Calculations on antisite Nb on the Ta sublattice (Nb$_{\mathrm{Ta}}$) in ordered LiTa$_{0.75}$Nb$_{0.25}$O$_3$ [R3, no. 146] (Wyckoff site 3a, x = 0, y = 0, z = 0.39) with r2SCAN with HSE06 band edges yield a number of singly occupied orbitals in the +3 charge state of 1, a number of singly occupied orbitals in the +2 charge state of 0.00, a number of singly occupied orbitals in the 0 charge state of 0.00 and a number of singly occupied orbitals in the -1 charge state of 1.
With HSE06 + spin-orbit coupling, we obtain for hole carriers in Ca$_2$CdAs$_2$ [Cmc2$_1$, no. 36] a Seebeck coefficient α for a doping density of 1e+18/cm³ at 600 K of 548 μV/K, a Seebeck coefficient α for a doping density of 1e+19/cm³ at 600 K of 353 μV/K, a Seebeck coefficient α for a doping density of 1e+20/cm³ at 600 K of 176 μV/K and a Seebeck coefficient α for a doping density of 1e+21/cm³ at 600 K of 76 μV/K.
Calculations on MgMnNiRh [F$\bar{4}$3m, no. 216] with DFT (r2SCAN) yield a Mn 3d electron count per atom (filled states) of 5.6, an occupied Mn 3d band center relative to the Fermi level of -2.55 eV, a Ni 3d electron count per atom (filled states) of 8.9, an occupied Ni 3d band center relative to the Fermi level of -1.69 eV, a Rh 4d electron count per atom (filled states) of 8.7 and an occupied Rh 4d band center relative to the Fermi level of -2.33 eV.
With r2SCAN+rVV10, we obtain for Cd4Te3S [Pmm2] (at 300 K) a size of cubic forces relative to harmonic forces in per cent for classical thermal motion of 24, a % of heat-carrying phonon scattering from 4ph processes of 29 and a Wigner coherence term as a percentage of total κ$_L$ of 3.